Calculated properties

According to GGA-PBE, HfTiZr<sub>2</sub>O<sub>8</sub> in P1 has a unit cell volume (12 atoms) of 139.1 Å³.

According to MACE-MPA-0 (machine-learned potential), Ta<sub>3</sub>IrNi<sub>3</sub>Si<sub>5</sub> in R3m has a conventional cell volume (hexagonal axes, 36 atoms) of 555.6 Å³ and a volume per atom of 15.43 Å³.